* Ni4Ir4Fe (I4/mmm): PET-OMat-S (machine-learned potential) unit-cell volume 228.2 Å³, number of atoms in the cell 18
* Li2NiSi (P63/mmc): DFT-r2SCAN unit-cell volume 112.2 Å³, number of formula units Z 2
* Zn3K2SiAs4 (C222): DFT-r2SCAN unit-cell volume 466.6 Å³, number of formula units Z 2
* GaLiGeSe4 (I-4): r2SCANh unit-cell volume 346.5 Å³, number of formula units Z 2
* MoFeN2 (P6_3mc): DFT-r2SCAN unit-cell volume (Z = 2) 77.60 Å³, volume per atom 9.700 Å³
* InAu (P4/nmm): DFT-r2SCAN unit-cell volume 87.64 Å³, number of atoms in the cell 4
* AuAgBa4O4F2 (C2/m): SevenNet-0+D3(BJ) (machine-learned potential) unit-cell volume (Z = 2) 557.4 Å³, volume per atom 23.22 Å³
* MnFe8Pd2Ni (Pmm2): DFT-PBEsol (remark: doubtful) unit-cell volume 139.3 Å³, number of atoms in the cell 12
* CuNpPO (P4/nmm): DFT-r2SCAN unit-cell volume 118.6 Å³, number of atoms in the cell 8
* Zn3HgBeS3Te2 (Cm): r2SCAN+rVV10 unit-cell volume (20 atoms) 450.4 Å³
* Mo3W2Ta4 (P-3m1): DFT-PBEsol unit-cell volume (Z = 1) 146.9 Å³
* B2 NiAl (Pm-3m): DFT-PBE unit-cell volume 24.27 Å³, number of atoms in the cell 2
* NbMo (Cmmm): PET-OMAD-S (machine-learned potential) unit-cell volume (Z = 6) 196.5 Å³
* ZnMg3S4 (P-43m): PBEsol+D3 unit-cell volume 169.6 Å³, number of formula units Z 1
* Fe3N2 (Pnma): DFT-r2SCAN (remark: doubtful) unit-cell volume 180.1 Å³, number of atoms in the cell 20, volume per atom 9.006 Å³
* GaBiAu2O4 (P-3m1): DFT-PBEsol unit-cell volume (Z = 1) 115.6 Å³, volume per atom 14.45 Å³